TcPbO3 [#159], (10-10) surface plane, on: cation
functional: r²SCAN
remark: with the H2O split
H2O adsorption energy at a metal or metalloid cation site: -1.22 eV
adsorption energy difference (CO minus H2O) at a metal or metalloid cation site: 0.02 eV